Computed values

Ag₆Zn₅Ga (space group #65) / DFT-r2SCAN / formation energy per atom -0.01 eV per atom
Ba2LaGaTe5 (space group Cmc21) / r²SCAN+rVV10 / formation energy per atom -1.58 eV per atom
Mg₁₀Cr₃S₁₃ (space group #146) / DFT-r2SCAN / formation energy per atom -1.48 eV per atom
YSc₂In₃ (space group #123) / DFT-r2SCAN / formation energy per atom -0.55 eV per atom
ordered Cs₀.₅Rb₁.₅PBr₅ (space group #25) / DFT-r2SCAN / formation energy per atom -1.31 eV per atom
BC₉N₂Br₂Cl₅F₂ (space group #2) / r²SCAN+rVV10 / formation energy per atom -0.41 eV per atom
SiS2 (space group P21/c) / r²SCAN+rVV10 / formation energy per atom -0.75 eV per atom [experimental value: SiS2 (Ibam): formation enthalpy -250.6 kJ/mol (298 K)]
Ca₃Al₂Ge₃ (space group #62) / DFT-r2SCAN / formation energy per atom -0.63 eV per atom